Computed values

Calculations on BiCeTe (space group P4/nmm) with PBEsol (remark: another spin order may be lower) yield a total magnetic moment of 0.73 μB per formula unit.

Calculations on CrFeNiO4 (space group Imma) with r2SCAN yield a total magnetic moment of 0.00 μB per formula unit.

With PBE+U, we obtain for distorted rutile CrF2 (space group P21/c) a total magnetic moment of 0.00 μB per formula unit.

With DD-r2SCANH, we obtain for NiB2SiO6 (space group R-3) a total magnetic moment of 2.0 μB per formula unit.